Calculated properties

We ran r2SCAN shifted to the HSE06 gap on UTm$_6$O$_{12}$ (space group R$\bar{3}$, rhombohedral) and found that its refractive index at long wavelengths is 1.96, its electronic permittivity is 3.83, its refractive index at 589 nm is 1.99, its birefringence at long wavelengths is 0.048, its birefringence at 589 nm is 0.051 and its Abbe number is 38.